First-principles data

With r2SCAN, we obtain for KGdP4O12 (P2_1/c, monoclinic) a conventional cell volume (72 atoms) of 969.8 Å³ and a volume per atom of 13.47 Å³.
With SevenNet-l3i5 (machine-learned potential), we obtain for CrMoCN (P3m1) a unit cell volume (Z = 1) of 38.75 Å³.
Calculations on wurtzite cadmium sulfide with PBE yield a volume of the conventional unit cell of 104.7 Å³, a number of formula units Z of 2 and a volume per atom of 26.17 Å³.
Calculations on KMnMo2O8 (C2/m) with PBE+U yield a unit cell volume (24 atoms) of 421.7 Å³.
Calculations on InAs3O9 (Cc, monoclinic) with r2SCAN yield a cell volume of 764.4 Å³, a number of formula units Z of 4 and a volume per atom of 14.70 Å³.
Calculations on AlSc2N3 (C2/m, monoclinic) with PBE yield a unit cell volume (24 atoms) of 253.6 Å³.
Calculations on SrBi2ScO6 (R3, rhombohedral) with r2SCAN yield a cell volume V (hexagonal axes, 30 atoms) of 454.5 Å³ and a volume per atom of 15.15 Å³.
Calculations on Ac7Rh5 (Cmcm, orthorhombic) with r2SCAN yield a conventional cell volume (Z = 4) of 1455 Å³.
With PBE, we obtain for Na2AuBi (Cmcm, orthorhombic) a unit cell volume of 442.2 Å³ and a number of formula units Z of 4.
Calculations on Mo4S5SeTe2 (P3m1, trigonal) with rev-vdW-DF2 yield a cell volume of 238.1 Å³ and a number of formula units Z of 1.
Calculations on B2 ScZn (Pm-3m) with r²SCAN+rVV10 yield a unit-cell volume of 36.60 Å³ and a number of atoms in the cell of 2.
Calculations on Cu2HgSiO4 (P-3m1, trigonal) with SevenNet-l3i5 (machine-learned potential) yield a cell volume (Z = 1) of 100.1 Å³.
Calculations on CsNaH2 (I-42d) with r2SCAN yield a conventional cell volume of 381.0 Å³, a number of formula units Z of 4 and a volume per atom of 23.81 Å³.
Calculations on HgIn2Se4 (I-4) with PBEsol yield a volume of the unit cell (14 atoms) of 395.6 Å³.
With PBEsol, we obtain for Hg2TeS (P-4m2) (remark: doubtful) a volume of the unit cell of 119.6 Å³ and a number of formula units Z of 1.
With HSE06, we obtain for HgTaO3 (P-31m, trigonal) a cell volume V (Z = 2) of 183.7 Å³.
Calculations on Pd2OF2 (P1, triclinic) with r2SCAN yield a unit-cell volume of 135.3 Å³ and a number of formula units Z of 2.
With r²SCAN+rVV10, we obtain for monoclinic indium germanate a unit cell volume of 282.9 Å³ and a number of formula units Z of 2.
With rev-vdW-DF2, we obtain for TaTiPd2 (P4mm) a conventional cell volume of 63.77 Å³, a number of atoms in the cell of 4 and a volume per atom of 15.94 Å³.
Calculations on Pb3C2Ge (P3m1, trigonal) with MACE-MPA-0 (machine-learned potential) yield a volume of the conventional unit cell (Z = 1) of 135.4 Å³ and a volume per atom of 22.57 Å³.
Calculations on KNaSiF6 (P312) with HSE06 yield a cell volume (9 atoms) of 139.8 Å³.
With r2SCAN, we obtain for K2AgCuO4 (Immm) a conventional cell volume of 289.0 Å³ and a number of atoms in the cell of 16.
Calculations on CoInSn (F-43m, cubic) with PET-OMat-S (machine-learned potential) yield a unit-cell volume (Z = 4) of 239.0 Å³.
With r2SCAN, we obtain for Mg2ZnAl (Amm2, orthorhombic) a volume of the conventional unit cell (Z = 2) of 148.4 Å³ and a volume per atom of 18.55 Å³.